First-principles data

[r²SCAN+rVV10] KCl(100) (Fm-3m)/CdSe(100) (F-43m) junction: work of separation per unit area = 0.373 J/m², shortest interfacial contact distance = 2.79 Å, interface dipole potential step ΔV = -1.21 eV
[r²SCAN+rVV10] YPO4(100) with a TiAl(101) overlayer (remark: this method failed its lab check): interface separation energy = 0.98 J/m², work of adhesion Wad (at most 2γ_metal) = 0.98 J/m², contact angle (CA) = 122 °
[r²SCAN+rVV10] InGaAs2(100) (P-4m2) [zincblende (110)]/PbTiO3(100) (P4mm) junction: work of separation per unit area = 0.677 J/m², shortest interfacial contact distance = 2.21 Å, interface dipole potential step ΔV = 0.384 eV
[r²SCAN+rVV10] Mg(0001) (P63/mmc)/Pd2Si(11-21) (P-62m) junction: work of separation per unit area = 2.32 J/m², shortest interfacial contact distance = 2.51 Å, contact potential difference Φ(Mg) − Φ(Pd2Si) = -1.21 eV
[r²SCAN+rVV10] KZnF3(100) (Pm-3m)/CuI(110) (F-43m) junction: work of separation per unit area = 0.284 J/m², shortest interfacial contact distance = 2.11 Å, interface dipole potential step ΔV = 0.152 eV
[r²SCAN+rVV10] BaF2(110) (Fm-3m)/LiI(100) (Fm-3m) junction: work of separation per unit area = 0.559 J/m², shortest interfacial contact distance = 1.83 Å, interface dipole potential step ΔV = -2.78 eV
[r²SCAN+rVV10] Sn(110) (I41/amd)/PtCoO2(01-12) (R-3m) junction, fit 3: work of separation per unit area = 1.64 J/m², shortest interfacial contact distance = 2.16 Å, contact potential difference Φ(Sn) − Φ(PtCoO2) = -0.510 eV
[r²SCAN+rVV10] RuO2(110) (P42/mnm)/LiBr(100) (Fm-3m) junction (remark: this method failed a lab check: work of separation): work of separation per unit area = 0.734 J/m²
[r²SCAN+rVV10] ZrSiO4(100) with a Na(110) overlayer (remark: this method failed its lab check): interface separation energy = 0.69 J/m², work of adhesion Wad (at most 2γ_metal) = 0.53 J/m², contact angle (CA) = 0 °
[r²SCAN+rVV10] Rb2S(111) (Fm-3m)/Ba2ZnN2(110) (I4/mmm) junction: work of separation per unit area = 0.28 J/m², shortest interfacial contact distance = 3.09 Å, interface dipole potential step ΔV = -1.13 eV
[r²SCAN+rVV10] AlInAs2(112) (P-4m2) [zincblende (110)]/AgInSe2(110) (I-42d) junction, fit 2: work of separation per unit interface area = 1.25 J/m², shortest interfacial contact distance = 2.41 Å, interfacial dipole shift = -0.16 eV
[r²SCAN+rVV10] K2Te(110) (Fm-3m)/KMnF3(110) (Pm-3m) junction: work of separation per unit area = 0.666 J/m², shortest interfacial contact distance = 2.66 Å, interface dipole potential step ΔV = -0.684 eV
[r²SCAN+rVV10] P-3m1 La2O2S(01-11) on Pmc21 AlInN2(100) [wurtzite (11-20)]: work of separation per unit area = 1.59 J/m², shortest interfacial contact distance = 1.81 Å, interface dipole potential step ΔV = -1.52 eV
[r²SCAN+rVV10] TiN(100) (Fm-3m)/RuGe(100) (P213) junction (remark: this method failed a lab check: work of separation): work of separation per unit area = 2.04 J/m²
[r²SCAN+rVV10] Ar(100) (Fm-3m)/Cu2HgGeS4(001) (I-42m) junction: work of separation per unit area = 0.120 J/m², shortest interfacial contact distance = 3.42 Å, interface dipole potential step ΔV = -0.156 eV
[r²SCAN+rVV10] P4/mmm Sr2Nb5O9(001) on P-62m SrAs(10-10) (remark: this method failed a lab check: work of separation): work of separation per unit area = 1.30 J/m²
[r²SCAN+rVV10] Mg2SiO4(100) (Pnma)/Ga2O3(100) (C2/m) junction: work of separation per unit area = 1.19 J/m², shortest interfacial contact distance = 1.95 Å, interface dipole potential step ΔV = -1.62 eV
[r²SCAN+rVV10] NbIr3(100) (Pm-3m)/NbBO4(110) (I41/amd) junction (remark: this method failed a lab check: work of separation): work of separation per unit area = 2.36 J/m²
[r²SCAN+rVV10] YSi2(11-20) (P6/mmm)/YF3(101) (Pnma) junction (remark: this method failed a lab check: work of separation): work of separation per unit area = 0.63 J/m²
[r²SCAN+rVV10] Ru(10-11) (P63/mmc)/TiSi(001) (Pnma) junction, fit 4: work of separation per unit area = 4.87 J/m², shortest interfacial contact distance = 2.27 Å, contact potential difference Φ(Ru) − Φ(TiSi) = 1.02 eV
[r²SCAN+rVV10] BiOBr(001) (P4/nmm)/BaSrTi2O6(110) (I4mm) [perovskite (100)] junction: work of separation per unit area = 0.47 J/m², shortest interfacial contact distance = 2.89 Å, interface dipole potential step ΔV = -0.75 eV
[r²SCAN+rVV10] TaB(010) (Cmcm)/BaTiO3(100) (P4mm) junction (remark: this method failed a lab check: work of separation): work of separation per unit area = 3.26 J/m²
[r²SCAN+rVV10] Ta(110) (Im-3m)/Cr3C2(001) (Pnma) junction: work of separation per unit area = 5.75 J/m², shortest interfacial contact distance = 2.30 Å, contact potential difference Φ(Ta) − Φ(Cr3C2) = 0.203 eV
[r²SCAN+rVV10] Sn(110) (I41/amd)/SnS2(0001) (P-3m1) junction (remark: this method failed a lab check: work of separation): work of separation per unit area = 0.33 J/m²